BiScCa (space group No. 139); r2SCAN+rVV10; unit-cell volume 343.1 Å³; number of atoms in the cell 12
PbSn (space group P3m1); PBEsol; unit-cell volume (Z = 3) 184.2 Å³
BaGe2 (space group No. 70); PBEsol; unit-cell volume 655.3 Å³; number of atoms in the cell 24
Mn9Be4Ga3 (space group P4/mmm); r2SCAN; unit-cell volume (16 atoms) 191.5 Å³; volume per atom 11.97 Å³
Ga2Te5 (space group No. 36); optB88-vdW; unit-cell volume 952.8 Å³; number of formula units Z 4; volume per atom 34.03 Å³
GaSc2F9 (space group No. 164); r2SCAN; unit-cell volume 183.4 Å³; number of atoms in the cell 12; volume per atom 15.28 Å³
Pb3STe2 (space group No. 12); HISS; unit-cell volume 377.1 Å³; number of formula units Z 2; volume per atom 31.43 Å³
TiHfSi2 (space group No. 65); r2SCAN+rVV10; unit-cell volume 126.9 Å³; number of formula units Z 2
Ga2PtNiZr8 (space group No. 89); HSE06; unit-cell volume 238.2 Å³; number of atoms in the cell 12
Ba4Si3O10 (space group I4/mmm); MACE-MPA-0 (machine-learned potential); unit-cell volume (34 atoms) 427.5 Å³
pyrite-type IrO2; PET-OMat-S (machine-learned potential); unit-cell volume 119.9 Å³; number of atoms in the cell 12
Hf2ZrTi3N6 (space group C2/m); LDA; unit-cell volume 246.0 Å³; number of atoms in the cell 24
cubic NbKO3; PBEsol; unit-cell volume (Z = 1) 63.36 Å³; volume per atom 12.67 Å³
cinnabar HgTe (space group P3121); r2SCAN; unit-cell volume (Z = 3) 196.6 Å³; volume per atom 32.76 Å³
C2N2O3 (space group No. 62); r2SCAN+D3(BJ); unit-cell volume (Z = 4) 386.3 Å³
Be2Si2BiSb3 (space group No. 5); MACE-MPA-0 (machine-learned potential); unit-cell volume (16 atoms) 413.3 Å³
Nb3Bi (space group Pm-3n); rSCAN; unit-cell volume 154.9 Å³; number of formula units Z 2
Al6Cu5Co (space group No. 12); MACE-MPA-0 (machine-learned potential) (remark: doubtful: it relaxed to a cell whose proportions differ from the given one's by over 8%); unit-cell volume (Z = 2) 311.0 Å³
Cu3AgPt2 (space group No. 123); PET-OMat-S (machine-learned potential); unit-cell volume (Z = 1) 84.55 Å³
TiMoSiGe3 (space group No. 5); r2SCAN; unit-cell volume (12 atoms) 180.5 Å³
Ca3PBr3 (space group No. 221); LAK; unit-cell volume 204.8 Å³; number of atoms in the cell 7; volume per atom 29.26 Å³
CuRbF4 (space group No. 84); PBE0; unit-cell volume (12 atoms) 341.5 Å³
ZnMgO2 (space group No. 65); SevenNet-l3i5 (machine-learned potential); unit-cell volume 206.1 Å³; number of formula units Z 4; volume per atom 12.88 Å³
CuAg2Mo2 (space group No. 107); PET-OMat-S (machine-learned potential); unit-cell volume (10 atoms) 155.1 Å³